| Compound | Space group | System | Theory | Result |
|---|---|---|---|---|
| Ti₂MnO₅ | Cmcm | - | r2SCAN+U | average phonon frequency of the Mn atoms 203 1/cm; average phonon frequency of the Ti atoms 312 1/cm; average phonon frequency of the O atoms 426 1/cm |
| Al₅Ni₃Pt₂ | P4/mmm | neutral Pt-on-Al antisite defect (Pt_Al) (site 3 of 3), calculated in a cell of 40 atoms | r²SCAN | mean outward NN displacement Δr around the defect 0.037 angstrom; largest displacement of a host atom 0.105 angstrom |
| vertical MoSeTe/WTe₂ heterostructure of monolayers | - | - | HSE06 with r2SCAN's spin-orbit shift | computed energy gap of WTe₂ 1.139 eV; computed energy gap of MoSeTe 1.592 eV |
| ZrCuSiAs-type LaZnAsO | P4/nmm | Se on As's site | r2SCAN with HSE06 band edges | trap level Et − Ev (+/0) 1.30 eV; trap depth Ec − Et (+/0) 0.01 eV |
| LaYAu2Ge2 | P3m1 | - | r²SCAN | 450 nm reflectance 46 %; 550 nm reflectance 59 %; 633 nm reflectance 63 %; 650 nm reflectance 64 % |
| IrRuLaP₂(100) surface | P4/nmm | 6.3 Å thick | r2SCAN+SOC | DOS within ~0.2 eV of EF 0.705 states/eV per atom |
| Si₁₀C₉Br | Cm | dopants far apart | SevenNet-l3i5 (machine-learned potential) | energy of the pair relative to the two isolated defects 0.149 eV |
| Al₂PtCo | P4/mmm | - | r²SCAN | ε1 at 633 nm 0.48; imaginary permittivity ε″ at 633 nm 9.5 |
| Ir₁₂Ta₃Ge₂(010) surface | C222 | - | r²SCAN | work function φ 4.66 eV |
| AgPd₂RhBa₈ | P2/m | - | r²SCAN | per-atom electron population of the occupied Ba(5p) states 6.0; barium 5p band centre (filled states only, Fermi level at zero) -14.22 eV; per-atom electron population of the occupied Rh(4d) states 9.1; rhodium 4d band centre (filled states only, Fermi level at zero) -1.70 eV; per-atom electron population of the occupied Pd(4d) states 9.7; palladium 4d band centre (filled states only, Fermi level at zero) -2.80 eV |
| SnRh₄La₂Sb₃ | P4̄m2 | - | r²SCAN | saturation magnetisation μ_0M_s 0.044 T; Fermi-level spin polarization 9 % |
| Rb2Mn(SeO4)2·6H2O | P21/c | - | r2SCAN+U | paramagnetic Curie–Weiss temperature 0.15 K |
| BiSb₃S₃Te₃ | Pm | isolated sheet, 2-layer slab | rVV10 | cleavage energy Ecl 0.39 J m-2 |
| V₃ZrS₅Te₃ | P3m1 | - | LDA | DOS within ~0.4 eV of EF 0.716 states/eV per atom; spin polarization near the Fermi level -13.63 %; largest local magnetic moment (spin contribution) 0.742 Bohr magnetons |
| ZnMg₄O₅ | Immm | (010)-plane biaxial strain: -1% | r²SCAN | maximum first-shell bond length around oxygen 2.121 angstrom; out-of-plane strain ε⊥ for the (010) orientation 0.733 % |
| Ba3ScHf2O9 | P-3m1 | - | r²SCAN | principal component of the electric field gradient at the scandium site -0.10 ×10²¹ V/m²; asymmetry parameter of the electric field gradient at Sc 0.00; Sc NQCC (absolute value) 0.539 MHz; highest NQR transition frequency for Sc 0.116 MHz; principal component of the electric field gradient at the hafnium site 0.03 ×10²¹ V/m² |